Calculated properties

Q: What does r2SCAN+U give for LaCu3Co4O12 in Im-3, #204?
A: The C11 is 453 GPa, the C12 is 133 GPa and the C44 is 117 GPa.

Task: estimate the r2SCAN+rVV10 result for C9H18ClN in P21, #4.
Answer: C44 6.1 GPa, C55 2.5 GPa, C66 6.2 GPa, C15 0.3 GPa, C25 2.6 GPa and C35 -1.4 GPa

Q: What does r²SCAN give for ScCuIn2 in I4/mmm, #139?
A: The C11 is 148 GPa, the C12 is 41.3 GPa, the C13 is 58.0 GPa, the C33 is 118 GPa, the C44 is 51.1 GPa and the C66 is 35.9 GPa.

Q: What does r²SCAN give for Sr2ZrTiO6 in Fm-3m, #225?
A: The C11 is 345 GPa, the C12 is 93.7 GPa and the C44 is 92.6 GPa.

Q: What does r²SCAN give for Zr4AuZn in P4/mmm, #123?
A: The C11 is 171 GPa, the C12 is 73.9 GPa, the C13 is 99.5 GPa, the C33 is 135 GPa, the C44 is 72.6 GPa and the C66 is 39.9 GPa.

Task: estimate the r²SCAN result for Remeika phase La3Rh4Sn13.
Answer: C11 166 GPa, C12 52.2 GPa and C44 47.3 GPa

Task: estimate the r²SCAN result for Pd4As3Se5 in R3.
Answer: C15 -0.6 GPa

Task: estimate the r2SCAN+rVV10 result for Y8Ge3SbTe4 in R-3m, #166.
Answer: C11 124 GPa, C12 33.2 GPa, C13 43.8 GPa, C33 109 GPa, C44 54.7 GPa and C14 -17.1 GPa

Task: estimate the r²SCAN result for Y2RuIn8 in P4/mmm, #123.
Answer: C11 129 GPa, C12 37.3 GPa, C13 47.0 GPa, C33 122 GPa, C44 38.6 GPa and C66 35.7 GPa

Q: What does r²SCAN give for La3Ni2P2N3 in I4/mmm, #139?
A: The C11 is 245 GPa, the C12 is 93.2 GPa, the C13 is 94.5 GPa, the C33 is 321 GPa, the C44 is 84.8 GPa and the C66 is 75.0 GPa.

Q: What does r²SCAN give for Mg4GaAl in Amm2?
A: The C11 is 80.6 GPa, the C12 is 33.2 GPa, the C13 is 32.8 GPa, the C22 is 89.0 GPa, the C23 is 33.9 GPa and the C33 is 78.2 GPa.

Task: estimate the r²SCAN result for Sc2NiPtSb2 in Pm, #6.
Answer: C11 206 GPa, C12 75.3 GPa, C13 71.6 GPa, C22 203 GPa, C23 71.0 GPa and C33 210 GPa